Compound	Symmetry	Case	experiment	Functional	Remark	Result
melilite-type Ba₂CoGe₂O₇	-	-	-	r2SCAN+U	-	occupation n_5p per Ba atom 5.9; DOS-weighted average of E − E_VBM over occupied Ba 5p states -11.24 eV; occupation n_3d per Co atom 7.2; DOS-weighted average of E − E_VBM over occupied Co 3d states -2.50 eV; occupation n_4s per Ge atom 0.5; DOS-weighted average of E − E_VBM over occupied Ge 4s states -7.64 eV
Ta(110) on Ta2B(101) (CuAl2 structure)	-	-	-	r2SCAN+rVV10	-	ideal work of separation (W_sep) 4.61 J/m2; W_adh (upper limit 2 × metal surface energy) 4.61 J/m2; contact angle 52 degrees; interface distance d_int 2.08 angstrom
barium magnesium gallium phosphide Ba₂MgGa₂P₄	C2/m, #12	Fe(Mg), in the growth that favours it most	-	r2SCAN with HSE06 band edges	-	formation energy for EF in the middle of the band gap 1.14 eV
U-Pt-Sn compound U₂Pt₂Sn	P4/mbm, #127	+4.5% shear strain between [100] and [001]	-	optPBE-vdW	-	magnetic moment per atom 0.76 Bohr magnetons per atom
Zn-Ga-Sn-Bi compound ZnGaSnBi₃	Imm2, #44	+6.75% shear strain between [001] and [100]	-	SevenNet-l3i5 (machine-learned potential)	-	E(ε) − E(0) 2.894 meV per atom; shearing stress 0.401 GPa
strontium metavanadate	C2/c, #15	(001) facet, 11.2 Å film	-	PET-OMat-S (machine-learned potential)	-	surface energy per unit area 0.40 J/m2
Ca-Sc-Au compound CaSc₄Au₅	P4/mmm, #123	-	-	r2SCAN	-	ε1 at 633 nm -3.5; dielectric loss factor ε″ at 633 nm wavelength 6.2
scandium iron nickel phosphide ScFeNiP₂	I4̄m2, #119	-	-	r2SCAN	-	average partial charge on scandium by Bader partitioning 1.61 e; average partial charge on iron by Bader partitioning 0.16 e; average partial charge on nickel by Bader partitioning -0.09 e; average partial charge on phosphorus by Bader partitioning -0.84 e
C12H14N2OS	P-1	-	-	r2SCAN+rVV10	-	shear modulus of elasticity 5.2 GPa; Young modulus 13.8 GPa; Poisson ratio 0.31; ρ 1.41 g/cm^3; bulk modulus 10.9 GPa; universal elastic anisotropy index 4.1
wolframite-type magnesium molybdate	-	(001) facet, O termination above O	-	r2SCAN	-	position of filled surface states above the valence band edge 0.12 eV; mean in-plane tensile surface stress -0.6 N/m
strontium platinum antimonide Sr₃PtSb₂	Pnma, #62	-	-	r2SCAN+rVV10	-	calculated band-gap energy 0.09 eV
YB₂(101̄1) [P6/mmm] on top of Ag₃Sn(001) [Pmmn], lattice match 4	-	-	-	r2SCAN+rVV10	-	separation work 2.17 J/m2; shortest film–substrate distance 2.27 angstrom; junction contact potential -0.986 eV
Sr-Zn compound SrZn₂	Imma, #74	-	-	r2SCAN	-	a-axis resistivity at 300 K 43 μΩ·cm; ρ (I ∥ b) at 300 K 52 μΩ·cm; ρc(300 K) 48 μΩ·cm
CaFeP₂O₇	P1̄, #2	-	-	r2SCAN+U and HSE06	-	frequency of the strongest IR mode 1049 cm⁻¹; integrated intensity of the strongest infrared absorption band 1160 km/mol; IR intensity summed over all modes 7526 km/mol; highest polar LO phonon frequency 1234 cm⁻¹
Y-Ru-Ga compound Y₂RuGa	P4/mmm, #123	-	-	r2SCAN	-	CIELAB lightness L* 77; a* value 0.00; color parameter b* 4; C*ab 4
lanthanum rhodium platinum silicide La₂Rh₂PtSi₃	Amm2, #38	-	-	r2SCAN	-	shear modulus of elasticity 66.7 GPa; Young modulus 172 GPa; Poisson ratio 0.29; ρ 8.30 g/cm^3; bulk modulus 136 GPa; universal elastic anisotropy index 0.12
CdZn₃Ge₄N₈	P1, #1	(11̄0) facet	-	r2SCAN+rVV10	may be polar	surface energy per unit area 1.90 J/m2
Ba-Cu compound Ba₂Cu	P3̄m1, #164	-	-	PBEsol	without LO-TO splitting	maximum zone-center phonon frequency (no LO-TO splitting) 113 cm⁻¹
baddeleyite (zirconia)	-	-	band gap = 5.83 eV (monoclinic, direct)	DD-PBE0	-	calculated max. energy gap near EF 5.642 eV; calculated HOMO-LUMO gap 5.642 eV
Dy10Se11S3	P2/m	-	-	r2SCAN+rVV10	-	V/N 24.8 Å^3/atom
strontium zirconium oxide Sr₆ZrO₈	Fm3̄m, #225	-	-	DD-PBE0+SOC	-	calculated lowest direct bandgap 6.431 eV
Sr2ScAlO5	Cmc21	-	-	r2SCAN	-	Sr root mean square displacement (1D RMSD) at 0 K 0.039 angstrom; Sc root mean square displacement (1D RMSD) at 0 K 0.041 angstrom; Al root mean square displacement (1D RMSD) at 0 K 0.044 angstrom; O root mean square displacement (1D RMSD) at 0 K 0.056 angstrom
Fm-3m LaN(100) on Fm-3m PbSe(100)	-	-	-	r2SCAN+rVV10 with HSE06 band edges	-	valence band offset ΔEv (positive if lower in PbSe) -0.56 eV
La-Zr compound LaZr₈	I4/mmm, #139	-	-	r2SCAN	-	principal EFG component Vzz at the La site -2.55 ×10²¹ V/m²; EFG asymmetry (La) 0.00; modulus of the lanthanum nuclear quadrupole coupling e²Qq/h 12.7 MHz; highest ν_NQR(La) 2.72 MHz